Calculated properties

compound & symmetry & theory & net moment [μB/formula unit] \\
\hline
TiMoN$_{2}$ & P3m1, No. 156 & LDA & 0.00 \\